HfTa2Nb2N5 [I4/mmm]
functional: PET-OMAD-S (machine-learned potential)
unit cell volume (20 atoms): 213.8 Å³

PdCu2Si [Fmmm]
functional: DFT (PBEsol)
cell volume V: 198.1 Å³
number of formula units Z: 4
volume per atom: 12.38 Å³

antiperovskite Ti3AlN
functional: DFT (PBE)
volume of the conventional unit cell: 70.33 Å³
number of formula units Z: 1

Mn2Fe2N [Cmmm]
functional: DFT (PBEsol)
unit-cell volume: 100.8 Å³
number of formula units Z: 2